## tellurium(VI) oxide (TeO3) in Pnna, no. 52
PET-OMAD-S (machine-learned potential) results
unit cell volume: 222.0 Å³
number of formula units Z: 4

## In2Ga4P3As3 in P3m1, no. 156
DFT (r2SCAN) results
unit cell volume: 279.8 Å³
number of formula units Z: 1
volume per atom: 23.31 Å³

## WMoGe2Si2 in Cm, no. 8
PET-OMAD-S (machine-learned potential) results
unit cell volume: 169.0 Å³
number of formula units Z: 2
volume per atom: 14.08 Å³

## ZnSb2TiS6 in R3
DFT (PBEsol) results
unit cell volume (hexagonal axes): 632.1 Å³
number of atoms in the cell: 30
volume per atom: 21.07 Å³

## Zr3O in R-3c
DFT-LDA results
unit cell volume (hexagonal axes, Z = 6): 409.6 Å³
volume per atom: 17.07 Å³

## InAl3P4 in Amm2, no. 38
GFN1-xTB (tight binding) results
unit cell volume: 363.5 Å³
number of formula units Z: 2
volume per atom: 22.72 Å³

## NaGd2CuS4 in R3m, no. 160
DFT (PBE) results
unit cell volume (hexagonal axes, 24 atoms): 533.8 Å³
volume per atom: 22.24 Å³

## thorium digermanide (ThGe2) in Cmmm, no. 65
DFT (r2SCAN) results
unit cell volume (12 atoms): 282.0 Å³
volume per atom: 23.50 Å³

## Y2Cu3In in Cm, no. 8
r2SCAN+SOC results
unit cell volume (12 atoms): 233.6 Å³
volume per atom: 19.47 Å³

## rock-salt TaC in Fm-3m
DFT (PBEsol) results
unit cell volume (Z = 4): 87.83 Å³

## CuRuPCl in Pmm2, no. 25
PBE+D3(BJ) results
unit cell volume: 71.14 Å³
number of atoms in the cell: 4

## HfZrS3Se in P3m1
optB88-vdW results
unit cell volume: 138.7 Å³
number of formula units Z: 1

## Na2IF in P4/mmm
DFT-LDA results
unit cell volume: 94.53 Å³
number of formula units Z: 1

## LaSc2In2N5 in R3m, no. 160
DFT (PBE) results
unit cell volume (hexagonal axes): 402.8 Å³
number of formula units Z: 3
volume per atom: 13.43 Å³

## Ba2In2SnN4 in P21/m, no. 11
DFT (r2SCAN) results
unit cell volume: 853.9 Å³
number of atoms in the cell: 36
volume per atom: 23.72 Å³

## MgCd4O5 in C2/m, no. 12
hybrid DFT (HSE06) results
unit cell volume: 246.4 Å³
number of formula units Z: 2

## Zn2AuScO4 in P-3m1, no. 164
DFT (r2SCAN) results
unit cell volume: 102.2 Å³
number of atoms in the cell: 8

## Pb3Hg3SeTe4S in Cm, no. 8
DFT (PBEsol) results
unit cell volume: 791.0 Å³
number of formula units Z: 2

## SbAsF8 in P1
rev-vdW-DF2 results
unit cell volume (Z = 1): 163.1 Å³

## Pb2Sn2SSe3 in Pmm2
PET-OMat-S (machine-learned potential) results
unit cell volume: 227.1 Å³
number of formula units Z: 1

## NaInAs in P-1, no. 2
DFT (PBEsol) results
unit cell volume: 148.4 Å³
number of atoms in the cell: 6

## Al2GaAsP2 in I-4m2, no. 119
GFN1-xTB (tight binding) results
unit cell volume (Z = 2): 261.4 Å³

## TiWS2Te2 in P3m1, no. 156
vdW-DF2 results
unit cell volume: 152.6 Å³
number of formula units Z: 1
volume per atom: 25.43 Å³

## LaSm2Co in Pnma, no. 62
DFT (r2SCAN) results
unit cell volume: 448.5 Å³
number of atoms in the cell: 16